DFT results

* monoclinic C13H9BrOS (P21, no. 4): r2SCAN+rVV10 energy above the convex hull 230 meV per atom, E_coh per atom 5.16 eV/atom, theoretical density 1.76 g/cc
* hexagonal SrCo6O11 (P63/mmc, no. 194): r2SCAN+U energy above the convex hull 40 meV per atom, theoretical density 5.94 g/cc
* Mg3TcH7 (P63/mmc): DFT (r2SCAN) energy above the convex hull 0.0 meV per atom, E_coh per atom 2.87 eV/atom, theoretical density 2.82 g/cc
* monoclinic NaPtBr5 (C2/c, no. 15): r2SCAN+rVV10 energy above the convex hull 64 meV per atom, E_coh per atom 2.79 eV/atom, theoretical density 5.29 g/cc, E_form (SOC) -0.698 eV/atom
* BaAg2Te2 (I4/mmm): r2SCAN+rVV10 energy above the convex hull 29 meV per atom, E_coh per atom 3.60 eV/atom, theoretical density 7.02 g/cc, E_form (SOC) -0.881 eV/atom
* orthorhombic C9H14Cl3HgN (Ama2, no. 40): r2SCAN+rVV10 energy above the convex hull 135 meV per atom, E_coh per atom 4.21 eV/atom, theoretical density 2.30 g/cc, E_form (SOC) -0.221 eV/atom
* tetragonal LaAuTe2 (P-421m, no. 113): r2SCAN+rVV10 energy above the convex hull 166 meV per atom, E_coh per atom 4.33 eV/atom, theoretical density 7.76 g/cc, E_form (SOC) -1.050 eV/atom
* CsRbTcF6 (P-31c): DFT (r2SCAN) energy above the convex hull 53 meV per atom, E_coh per atom 4.27 eV/atom, theoretical density 3.60 g/cc
* trigonal K3As2Br9 (P-3m1, no. 164): r2SCAN+rVV10 energy above the convex hull 10 meV per atom, E_coh per atom 2.72 eV/atom, theoretical density 3.71 g/cc
* monoclinic BaTaH7 (P21, no. 4): DFT (r2SCAN) energy above the convex hull 0.0 meV per atom, E_coh per atom 3.32 eV/atom, theoretical density 5.60 g/cc, E_form (SOC) -0.393 eV/atom
* monoclinic HgPdBr4 (P21/c, no. 14): r2SCAN+rVV10 energy above the convex hull 23 meV per atom, E_coh per atom 2.30 eV/atom, theoretical density 6.27 g/cc, E_form (SOC) -0.441 eV/atom
* triclinic CuNpF6 (P-1, no. 2): r2SCAN+U energy above the convex hull 56 meV per atom, theoretical density 5.80 g/cc
* monoclinic C6H20N2O8P2 (P21/c, no. 14): r2SCAN+rVV10 energy above the convex hull 39 meV per atom, E_coh per atom 4.33 eV/atom, theoretical density 1.71 g/cc
* triclinic C17H23Cl2N3O2Zn (P1, no. 1): r2SCAN+rVV10 energy above the convex hull 170 meV per atom, E_coh per atom 4.60 eV/atom, theoretical density 1.60 g/cc
* K3Sc2AlSe6 (C2/m): r2SCAN+rVV10 energy above the convex hull 64 meV per atom, E_coh per atom 4.24 eV/atom, theoretical density 3.91 g/cc
* orthorhombic RhO(OH) (Pmn21, no. 31): DFT (r2SCAN) energy above the convex hull 0.0 meV per atom, E_coh per atom 4.39 eV/atom, theoretical density 6.83 g/cc
* orthorhombic ordered Ba0.5Ca1.5Ge (Pmc21, no. 26): DFT (r2SCAN) energy above the convex hull 22 meV per atom, E_coh per atom 3.37 eV/atom, theoretical density 3.62 g/cc
* triclinic Li4CrNbW2O12 (P1, no. 1): r2SCAN+U energy above the convex hull 27 meV per atom, theoretical density 6.01 g/cc
* rhombohedral CaSn(SO4)3 (R3c, no. 161): DFT (r2SCAN) energy above the convex hull 0.0 meV per atom, E_coh per atom 4.63 eV/atom, theoretical density 2.86 g/cc, E_form (SOC) -1.786 eV/atom
* triclinic C20H14ClNO2 (P-1, no. 2): r2SCAN+rVV10 energy above the convex hull 250 meV per atom, E_coh per atom 5.31 eV/atom, theoretical density 1.46 g/cc
* triclinic CsCuICl6 (P1, no. 1): r2SCAN+rVV10 energy above the convex hull 72 meV per atom, E_coh per atom 2.51 eV/atom, theoretical density 3.28 g/cc, E_form (SOC) -0.932 eV/atom
* BaBeCl4 (P21/m): r2SCAN+rVV10 energy above the convex hull 21 meV per atom, E_coh per atom 4.25 eV/atom, theoretical density 2.90 g/cc
* monoclinic C18H10Br2N2O4 (P21/c, no. 14): r2SCAN+rVV10 energy above the convex hull 320 meV per atom, E_coh per atom 5.31 eV/atom, theoretical density 2.09 g/cc
* rhombohedral Tl2Sn(BO3)2 (R-3m, no. 166): r2SCAN+rVV10 energy above the convex hull 37 meV per atom, E_coh per atom 5.38 eV/atom, theoretical density 7.08 g/cc, E_form (SOC) -1.904 eV/atom